{"formula": "δ-hafnium mononitride", "xc": "DFT (PBEsol)", "unit-cell volume (Z = 4) [Å³]": 91.22}
{"formula": "NaMgAs", "sg": "P4/nmm", "xc": "DFT (PBEsol)", "unit-cell volume [Å³]": 136.5, "number of formula units Z": 2}
{"formula": "MnCoPd2", "sg": "Pmmm", "xc": "PET-OMat-S (machine-learned potential)", "unit-cell volume [Å³]": 56.21, "number of formula units Z": 1}
{"formula": "AgZn2InS4", "sg": "I-4", "xc": "DFT (r2SCAN)", "unit-cell volume (Z = 2) [Å³]": 349.8}
{"formula": "ThI2Br2", "sg": "P4bm", "xc": "r²SCAN+rVV10", "unit-cell volume (Z = 2) [Å³]": 356.0}
{"formula": "L12-ordered Mn3Ir", "xc": "BEEF-vdW", "unit-cell volume (Z = 1) [Å³]": 51.44}
{"formula": "Zr6AgZn", "sg": "Pm-3", "xc": "DFT (PBEsol)", "unit-cell volume (8 atoms) [Å³]": 161.8}
{"formula": "Na3CuO3", "sg": "P4_2/mnm", "xc": "SevenNet-l3i5 (machine-learned potential)", "unit-cell volume [Å³]": 382.3, "number of formula units Z": 4}
{"formula": "CaFeO(PO4)", "sg": "P2_1/c", "xc": "DFT (r2SCAN)", "unit-cell volume [Å³]": 472.0, "number of atoms in the cell": 32, "volume per atom [Å³]": 14.75}
{"formula": "Ca4La3As3", "sg": "P6_3mc", "xc": "DFT (PBE)", "unit-cell volume (20 atoms) [Å³]": 623.2}
{"formula": "WTaSi2C4", "sg": "P3m1", "xc": "hybrid DFT (HSE06)", "unit-cell volume [Å³]": 93.90, "number of atoms in the cell": 8, "volume per atom [Å³]": 11.74}
{"formula": "Cd3S2Se", "sg": "Immm", "xc": "MS-B86bl", "unit-cell volume [Å³]": 258.8, "number of formula units Z": 2}
{"formula": "InNb2O6", "sg": "C2/m", "xc": "DFT (r2SCAN)", "unit-cell volume [Å³]": 243.5, "number of atoms in the cell": 18}
{"formula": "AgPtO2", "sg": "P2/m", "xc": "hybrid DFT (HSE06)", "unit-cell volume [Å³]": 108.2, "number of formula units Z": 2}
{"formula": "orthorhombic germanium monoselenide", "xc": "rev-vdW-DF2", "unit-cell volume [Å³]": 187.1, "number of formula units Z": 4}
{"formula": "LaMg2Sn", "sg": "P4/mmm", "xc": "DFT (r2SCAN)", "unit-cell volume (Z = 1) [Å³]": 107.4}
{"formula": "Ag5CuSn2", "sg": "Pm", "xc": "DFT (LDA)", "unit-cell volume (Z = 1) [Å³]": 135.3}
{"formula": "Nb2Re2N3", "sg": "P6_3/mmc", "xc": "DFT (PBE)", "unit-cell volume (14 atoms) [Å³]": 157.1, "volume per atom [Å³]": 11.22}
{"formula": "KLaRu2O6", "sg": "P4/mmm", "xc": "MACE-MPA-0 (machine-learned potential)", "unit-cell volume [Å³]": 127.5, "number of formula units Z": 1}
{"formula": "Na2LaSbTeS3", "sg": "Pm", "xc": "DFT (PBEsol)", "unit-cell volume (8 atoms) [Å³]": 205.2}
{"formula": "CuV13Mo14O77", "sg": "R3", "xc": "r²SCAN+rVV10", "unit-cell volume (hexagonal axes, Z = 3) [Å³]": 4287, "volume per atom [Å³]": 13.61}
{"formula": "ScVAs2I2", "sg": "Cm", "xc": "vdW-DF-cx", "unit-cell volume [Å³]": 339.0, "number of atoms in the cell": 12}
{"formula": "Sr2PdAu3", "sg": "Pmm2", "xc": "DFT (r2SCAN)", "unit-cell volume [Å³]": 150.4, "number of formula units Z": 1, "volume per atom [Å³]": 25.06}
{"formula": "rock-salt TaC", "sg": "Fm-3m", "xc": "DFT (PBE)", "unit-cell volume (8 atoms) [Å³]": 88.70}
{"formula": "V5Fe", "sg": "P4/mmm", "xc": "DFT (PBEsol)", "unit-cell volume (6 atoms) [Å³]": 73.90}
{"formula": "PtCo3Al4", "sg": "P4/mmm", "xc": "MS-B86bl", "unit-cell volume (8 atoms) [Å³]": 97.12, "volume per atom [Å³]": 12.14}
{"formula": "CaMgGa3", "sg": "I-4m2", "xc": "DFT (r2SCAN)", "unit-cell volume (10 atoms) [Å³]": 206.1}
{"formula": "Zr2CoNiSi2", "sg": "R-3m", "xc": "r²SCAN+rVV10", "unit-cell volume (hexagonal axes) [Å³]": 297.9, "number of atoms in the cell": 18}
{"formula": "Sc2ZrO5", "sg": "Cmc21", "xc": "DFT (r2SCAN)", "unit-cell volume [Å³]": 432.0, "number of atoms in the cell": 32}
{"formula": "RaBe2P2", "sg": "I4/mmm", "xc": "DFT (PBEsol)", "unit-cell volume (Z = 2) [Å³]": 181.8}
{"formula": "BaZrPd2Sb2", "sg": "P-3m1", "xc": "MACE-MPA-0 (machine-learned potential)", "unit-cell volume (Z = 1) [Å³]": 150.9}
{"formula": "Mg2BeZn2Te5", "sg": "I-4m2", "xc": "PET-OMAD-S (machine-learned potential)", "unit-cell volume [Å³]": 574.4, "number of formula units Z": 2, "volume per atom [Å³]": 28.72}